## KNaPb2Br6 (space group R3), +1.6% uniaxial strain along [1-100]
r2SCAN+rVV10 results
volume: 35 Å³ per atom

## alpha-Ti, +2.25% shear strain between [0001] and [11-20]
DFT (r2SCAN) results
⟨vF⟩: 2.977 10⁵ m/s
strain energy: 1.469 meV/atom
shear stress: 1.163 GPa

## Ba3ThS7 (space group Imm2)
r2SCAN+rVV10 results
number of electrons in occupied 5p states per Ba atom: 6.0
VBM-referenced center of mass of the occupied Ba 5p partial DOS: -11.84 eV
number of electrons in occupied 6d states per Th atom: 2.3
number of electrons in occupied 5f states per Th atom: 0.7
VBM-referenced center of mass of the occupied Th 5f partial DOS: -1.05 eV
number of electrons in occupied 3p states per S atom: 4.8

## potassium lithium niobium oxide (K2LiNbO4) (space group I-4)
DFT-PBEsol results
remark: doubtful
hole eff. mass (directional harmonic avg.): 5.199 m_e

## Cmc21 WP2(010) on I-42d CuGaS2(101)
r2SCAN+rVV10 with HSE06 band edges results
remark: this method failed a lab check: a barrier's change between two metals on one substrate
barrier height ΦBn: 1.07 eV
barrier height ΦBp: 1.11 eV

## AgZn4As3 (space group R-3m)
DFT-PBEsol results
density: 6.596 g/cm3
average nearest-neighbor distance ⟨dNN⟩: 2.536 angstrom
unit-cell edge length a: 4.100 angstrom
cell parameter along the c axis: 30.82 angstrom
⟨d⟩ from the Ag site to its 6 NNs: 2.842 angstrom

## hafnium molybdenum silicide (Hf2Mo3Si4) (space group P21/c)
DFT-PBEsol results
bulk modulus: 206 GPa

## BaY4In5 intermetallic (space group P4/mmm)
DFT (r2SCAN) results
L* (CIELAB colour): 81
CIELAB a* (+ red, − green): 0.00
CIELAB b*: 0.00
chroma C*: 0.00